Calculated properties

Calculations on Ti2W3C3 in C2/m with r2SCAN yield a cell volume of 187.2 Å³, a number of atoms in the cell of 16 and a volume per atom of 11.70 Å³.